Computed values

* thortveitite-type yttrium pyrosilicate: DFT-HSE06 calculated lowest direct bandgap 6.60 eV, calculated fundamental gap including spin–orbit effects 6.61 eV
* Tb₄Fe₃B₆ (space group C2/m, monoclinic): DFT-r2SCAN single-crystal elastic constant C44 1.9 GPa, single-crystal elastic constant C55 29.9 GPa, single-crystal elastic constant C66 121 GPa, single-crystal elastic constant C15 -19.1 GPa, single-crystal elastic constant C25 0.2 GPa, single-crystal elastic constant C35 24.4 GPa
* CaMg2Cu4 (space group I4/mcm): DFT-r2SCAN formation enthalpy -0.07 eV/atom
* Mn₂(SO₄)(OH)₂ (space group C2/c, monoclinic): r2SCAN+U shifted to the HSE06 gap absorption threshold for vertical transitions at α = 1 μm⁻¹ 5.78 eV, calculated excess of the optical onset over the energy gap 0.93 eV, absorption threshold for vertical transitions at α = 10 μm⁻¹ 6.46 eV, direct optical absorption coefficient α at λ = 589 nm 0.00 per μm, photovoltaic efficiency limit of a 0.5 μm film from direct optical transitions 0.0 %
* ScTi₂Co₂ (space group P4/mbm, tetragonal): DFT-r2SCAN magnetization M 0.00 μB/atom
* Zn₂PaNpO₈ (space group C2/m, monoclinic): DFT-r2SCAN electric field gradient (EFG) V_zz at neptunium nuclei -116 ×10²¹ V/m², electric field gradient asymmetry η at the neptunium nucleus 0.60
* AlB2-type HfB2 (space group P6/mmm): r2SCAN with spin–orbit coupling (remark: The undoped crystal's own electrons and holes change the coefficient by 10 μV/K or more up to 10²¹ per cm³ at 300 K, up to 10²¹ at 600 K and up to 10²¹ at 900 K, and the second set's often at heavier doping and lower temperature too. Those values, of which some even have their sign reversed, hang on the overlap, and on giving electrons and holes the same relaxation time. r2SCAN can close a real gap. HSE06 gives these bands no gap) S (undoped, τ ∝ 1/DOS, 300 K) -3 μV/K, S (undoped, τ ∝ 1/DOS, 600 K) -4 μV/K, S (undoped, τ ∝ 1/DOS, 900 K) -6 μV/K
* Ba₃Mn₃O₇ (space group Cc, monoclinic): DFT-r2SCAN formation enthalpy -2.50 eV/atom